DFT results

HSE predicts that alpha-CaAlF5 (space group C2/c) has a calculated energy band gap of 9.63 eV.
HSE predicts that MnPd4Au7 (space group P-1) has a calculated energy band gap of 0.00 eV.